Simulation summary

According to r2SCAN+rVV10, SrGa4(112) on top of tantalum nitride (10-10) (P-6m2) has a work of separation W_sep of 1.37 J m⁻², a shortest distance across the interface of 2.03 Å and a Φ(SrGa4) − Φ(TaN) of -1.64 eV.

At the r2SCAN + SOC level, p-type conduction in Se4SnSr3 (#123) (remark: The undoped crystal's own electrons and holes change the coefficient by 10 μV/K or more up to 10¹⁸ per cm³ at 900 K, and the second set's often at heavier doping and lower temperature too. Those values hang on the gap, and on giving electrons and holes the same relaxation time. r2SCAN usually makes a gap too narrow. HSE06 gives these bands a gap of 0.96 eV) shows a peak thermoelectric power factor per relaxation time at 300 K of 8.5 ×10¹⁰ W/(m K² s), a peak thermoelectric power factor per relaxation time at 600 K of 15 ×10¹⁰ W/(m K² s) and a peak thermoelectric power factor per relaxation time at 900 K of 24 ×10¹⁰ W/(m K² s).

According to DFT-HSE06, Al on Sc's site next to N on O's site in cubic Sc2O3 (Ia-3) (remark: shallow levels aren't counted) has a minimum stable charge of -1 e.

At the DFT-r2SCAN level, crystalline NbTaC2/alumina (remark: a learned potential made the glass; this method failed its lab check) shows an effective work function of 3.921 eV.

At the DFT-r2SCAN level, Ir2SnTi (#139) shows an electric field gradient (EFG) V_zz at titanium nuclei of -1.99 ×10²¹ V/m², an asymmetry parameter η of the Ti EFG tensor of 0.00, a Ti quadrupolar coupling magnitude of 11.9 MHz, a max. NQR freq. (Ti) of 2.54 MHz, an electric field gradient (EFG) V_zz at tin nuclei of 4.28 ×10²¹ V/m² and an asymmetry parameter η of the Sn EFG tensor of 0.00.

According to DFT-r2SCAN, BaCa2Sr (#8) has an average net Bader charge per Ba atom of 0.48 e, an average net Bader charge per Sr atom of 0.61 e and an average net Bader charge per Ca atom of -0.55 e.

According to DFT-r2SCAN, Au7Zn5 (#12) has a spectral reflectance R(λ) at 450 nm of 66 %, a spectral reflectance R(λ) at 550 nm of 71 %, a spectral reflectance R(λ) at 633 nm of 76 % and a spectral reflectance R(λ) at 650 nm of 77 %.

At the DFT-r2SCAN level, Ga4BAs4Sb (R3m) shows a formation energy per atom of -0.16 eV per atom.

At the DFT-r2SCAN level, zinc gallium oxide spinel (-0.5% uniaxial strain along [111]) shows a cell volume per atom of 10.3 A^3/atom.

At the the study of doping limits (r2SCAN+rVV10, against HSE06's band edges) level, SiTe4Zn2 (#121) shows a p-type pinning energy relative to the VBM of 0.22 eV and an n-type dopability limit below the conduction-band minimum (CBM) of 0.659 eV.

According to DFT-r2SCAN, AgBi2CuO2Se2 (#115) has a crystallographic density D_x of 8.86 g/cm³.

At the r2SCAN + SOC level, NaO8SbV2 (#12) shows a SOC-induced valence-band spin splitting of 0.00 meV, an α (VB spin splitting) of 0.00 eV Å, a spin splitting Δ_CB of 0.00 meV and a spin-splitting strength α in the conduction band of 0.00 eV Å.